## Pd6Au3Sb (space group P21/m)
r2SCAN results
NN Pd–Sb separation: 2.60 Å
shortest Pd–Pd bond length: 2.74 Å
NN Pd–Au separation: 2.77 Å

## InHf5S8 (space group C2/m)
r2SCAN results
NN Hf–S separation: 2.52 Å
NN In–S separation: 3.47 Å

## MgZn2Se3 (space group Cc)
r2SCAN results
NN Zn–Se separation: 2.45 Å
NN Mg–Se separation: 2.55 Å

## Mn3CrO8 (space group R-3m)
r2SCAN+U+rVV10 results
NN Mn–O separation: 1.90 Å
NN Cr–O separation: 1.91 Å

## tetragonal NiPd6Au (space group P4/mmm)
r2SCAN results
NN Ni–Pd separation: 2.68 Å
shortest Pd–Pd bond length: 2.68 Å
NN Pd–Au separation: 2.77 Å

## rhombohedral Y4Cu3Ga (space group R-3m)
r2SCAN results
NN Y–Cu separation: 2.97 Å
NN Y–Ga separation: 3.04 Å

## Ti2Cu2Zn (space group I4/mmm)
r2SCAN results
NN Cu–Zn separation: 2.55 Å
NN Ti–Cu separation: 2.66 Å

## cubic Ba4CrNb3O12 (space group Im-3m)
r2SCAN+U results
NN Nb–O separation: 2.02 Å
NN Cr–O separation: 2.05 Å
NN Ba–O separation: 2.88 Å

## tetragonal Li2FeF6 (space group P42/mnm)
r2SCAN+U results
NN Fe–F separation: 1.80 Å
NN Li–F separation: 1.90 Å

## triclinic C12H11CuIN3O (space group P-1)
r2SCAN+rVV10 results
NN C–H separation: 1.08 Å
NN C–O separation: 1.22 Å
NN C–N separation: 1.34 Å
NN Cu–N separation: 2.03 Å
NN Cu–I separation: 2.64 Å

## cubic Ni2PdS4 (space group Fd-3m)
r2SCAN results
NN Ni–S separation: 2.28 Å
NN Pd–S separation: 2.32 Å

## RbNbF6 (space group R-3)
r2SCAN results
NN Nb–F separation: 1.91 Å
NN Rb–F separation: 2.95 Å